Calculated properties

r2SCAN predicts that Fe4Rh (No. 166) has a distance between nearest iron atoms of 2.48 Å and a NN Fe–Rh separation of 2.53 Å.

PBEsol gives NbNi6Al (No. 187) a volume of 11.4 A^3/atom.

r²SCAN+rVV10 predicts that AuI(3 1 1) (No. 63) (remark: perhaps lowered by a distortion) has a surface energy σ of 0.09 J m⁻².

r2SCAN predicts that Ca3Si2P4 (No. 14) has an effective mass of holes in the b direction of 0.57 m_0, an effective hole mass along a direction tilted 23° from the normal to the b–c plane of 0.69 m_0 and an effective mass of holes at 23° to the c-axis of 1.3 m_0.